Calculated properties

La2Co (space group C2/m) / DFT-r2SCAN / perceptual lightness L* 80 / redness (a*) 0.00 / color parameter b* 0.00 / metric chroma C*_ab 0.00
ZnHgSeTe (space group P1, #1), P1-type order, 58% pairs of dissimilar atoms / DFT-r2SCAN / ΔH_f -0.44 eV atom⁻¹
Zn₁₁Tb₃ (space group Immm, #71) / DFT-r2SCAN / stiffness coefficient c44 56.7 GPa / stiffness coefficient c55 38.8 GPa / stiffness coefficient c66 56.9 GPa
PrK₂Cl₅ (space group Pnma, #62), T/K = 300 / r2SCAN+rVV10 / heat-carrier mean free path (median) 11 nm / median group speed of heat-conducting phonon modes 1.8 km s⁻¹ / median relaxation time τ of the heat carriers 5.6 ps
NbHf₃C₄ (space group R3̄m, #166), (011̄2) surface, top layer half a plane of C, then half a plane of Hf, half a plane of C and HfNb / DFT-r2SCAN / work function 4.66 eV
Pb₃Zr₅Te (space group P6₃/mcm, #193), neutral lead monovacancy (V_Pb), 36-atom simulation cell / vdW-DF2 / DOS within ~0.4 eV of E_F 0.662 states/eV per atom
WVP₂ (space group P3̄m1, #164) / DFT-r2SCAN / ΔH_f -0.67 eV atom⁻¹
Ta₂HfSe₆ (space group C2/m, #12) / r2SCAN+rVV10 / ω_p 3.22 eV / rms Fermi velocity ⟨v_F²⟩^(1/2) 4.21 ×10⁵ m/s / electrical resistivity times electron MFP 21.5 ×10⁻¹⁶ Ω m² / ħω_p,min 1.09 eV / ħω_p (max) 4.27 eV / resistivity scaling figure of merit ρλ for the best axis 13.3 ×10⁻¹⁶ Ω m²
AgCuScY (space group P4mm, #99) / DFT-r2SCAN / occupation n_4d per Y atom 2.2 / Y 4d-band center vs. E_F (occupied states) -1.85 eV / occupation n_3d per Sc atom 1.9 / Sc 3d-band center vs. E_F (occupied states) -1.75 eV / occupation n_3d per Cu atom 9.7 / Cu 3d-band center vs. E_F (occupied states) -3.20 eV
Ir₃Rh₅ (space group Pmm2, #25) / DFT-r2SCAN / unscreened Drude plasma frequency ħω_p 8.61 eV / minimum unscreened ħω_p over polarizations 8.24 eV / quasi-static Q_LSPR (−ε_1/ε_2) at 633 nm 0.91 / solar absorptivity of the opaque material 17 % / T_lum (film thickness 10 nm) 9 % / width of the hyperbolic frequency range 0.00 eV
Ga₃CoHf₃ (space group C2/m, #12), (100) surface, slab thickness = 9.3 Å / DFT-r2SCAN / average nearest-neighbor distance 2.565 Å / film thickness measured between the outermost atomic centers 8.675 Å / shortest interatomic distance 2.351 Å
V₂NbC (space group C2/m, #12) / DFT-r2SCAN / ΔH_f -0.39 eV atom⁻¹
ordered Cd₀.₂Zn₀.₈Se (space group R3m, #160) / DFT-r2SCAN / principal EFG component V_zz at the Cd site -0.64 ×10²¹ V/m² / (V_xx − V_yy)/V_zz at the Cd site 0.00
ZnLaCsTe₃ (space group Cmcm, #63) / r2SCAN + SOC / σ_aa/τ at zero doping and T = 900 K 0.00024 ×10¹⁸ per Ω m s / b-axis electrical conductivity per relaxation time σ/τ of the undoped material at 900 K 1.9e-05 ×10¹⁸ per Ω m s / σ_cc/τ at zero doping and T = 900 K 5.9e-05 ×10¹⁸ per Ω m s
MoCrSr₄O₈ (space group C2/m, #12) / DFT-HSE06 / largest magnitude of the magnetisation integrated over one Cr-centred atomic sphere 2.35 μB / largest magnitude of the magnetisation integrated over one Mo-centred atomic sphere 0.48 μB
ScHBr₂ (space group P6₃/mmc, #194) / r2SCAN+rVV10 shifted to the HSE06 gap / refractive index for 589 nm light polarised normal to the c axis 2.41 / real part of the refractive index for E ∥ c at 589 nm 2.25
kesterite-type ZnCu₂SiTe₄ / HSE06+D3 / V/N 25.5 Å3/atom
inverse spinel NiFe2O4 (space group Imma) / r2SCANh (remark: in the model cell's axes, which needn't be the real crystal's) / C11 330 GPa / C12 134 GPa / C13 156 GPa / C33 283 GPa / C44 87.0 GPa / C66 63.6 GPa
Ti5CrN6 (space group C2/m), (010) surface, 13.3 Å film / BLYP (remark: not the ground state) / magnetic moment per atom 0.17 μB per atom
tetragonal MoO₂(100)/tetragonal NbP(001) / r2SCAN+rVV10 / shortest nearest-neighbour distance across the interface 2.03 Å
CuScSe₂ (space group P4̄2₁m, #113) / MACE-MPA-0 (machine-learned potential) / C44 33.49 GPa / ν_VRH 0.286 / aggregate compressional wave velocity V_P 4.405 km s⁻¹ / speed of sound (shear waves, polycrystal) 2.413 km s⁻¹ / Debye temperature Θ_D from the average sound velocity 293.1 K
Mg₃Pb₄Tl₂Ge₄S₁₆ (space group I4̄2d, #122) / DFT-HSE06 / ΔH_f -0.71 eV atom⁻¹
Au₂BaGeTe₂Se₂ (space group C2, #5) / r2SCAN+rVV10 (remark: elastically unstable) / stiffness coefficient c44 3.6 GPa / stiffness coefficient c55 12.0 GPa / stiffness coefficient c66 8.4 GPa / stiffness coefficient c15 -15.3 GPa / stiffness coefficient c25 1.4 GPa / stiffness coefficient c35 -6.3 GPa
Al₂SrSb₂O₇ (space group R32, #155) / r2SCAN with HSE06 band edges / n-type doping limit below the CBM 0.65 eV